## ordered Hg$_{0.25}$Cd$_{0.75}$Se (Pmn2$_1$, no. 31), Li$_{\mathrm{Cd}}$ center, site 2a at 0 0.83 0.5, in the growth that favours it most
r2SCAN+rVV10 with HSE06 band edges results
defect formation energy at the valence band maximum (q = +1): 1.21 eV
defect formation energy at the valence band maximum (q = 0): 0.91 eV
defect formation energy at the valence band maximum (q = -1): 0.96 eV